According to r²SCAN, harmonic, cubic perovskite potassium zinc trifluoride (KZnF3) (element: F) has an upper-to-lower edge frequency ratio of the lowest phonon band gap (r2SCAN, 1 if no gap) of 1.06, a r2SCAN-calculated energy of zero-point motion of 39.9 meV per atom, a lattice vibrational entropy (r2SCAN, T = 298 K) of 144.5 J/(mol K), a centroid of the r2SCAN partial phonon DOS of F of 248.3 1/cm, a r²SCAN average force constant of fluorine of 88 N/m and a single-axis r.m.s. atomic displacement √⟨u²⟩ of F at T = 0 K (r2SCAN meta-GGA) of 0.069 Å.

At the PBEsol+DMFT level, BiPbPd₅ [P4/mmm, tetragonal] (remark: doubtful: differences from other cells or methods may come from unequal k-meshes, smearings or other settings) shows a Sommerfeld coefficient of 4.914 mJ/(mol K²).